Crystal, Space group, Method, Result
tetragonal CaCrMnP2, "I-4m2, no. 119", PBEsol+DMFT, electronic specific heat coefficient Cel/T 48.675 mJ/(mol K²)
tetragonal YFeSi3, "I4mm, no. 107", r²SCAN, energy above the convex hull 51 meV/atom; cohesive energy 5.04 eV per atom; density of states at the Fermi energy 0.38 per eV per atom; unrenormalized Sommerfeld coefficient γ0 4.45 mJ/(mol K²); mass density 4.86 g/cm3
Ca4Sn3GeN8, R-3m, r²SCAN, "CV,m at 50 K 38 J/(mol K); CV,m at 100 K 126 J/(mol K); CV,m at 200 K 253 J/(mol K); CV,m at 298 K 317 J/(mol K); CV,m at 600 K 374 J/(mol K); CV,m at 1000 K 390 J/(mol K)"
YGeTe4, Cmc21, r2SCAN+rVV10, energy above the convex hull 79 meV/atom; cohesive energy 3.73 eV per atom; density of states at the Fermi energy 0.32 per eV per atom; unrenormalized Sommerfeld coefficient γ0 4.50 mJ/(mol K²); mass density 5.86 g/cm3; ΔEf with SOC -0.666 eV per atom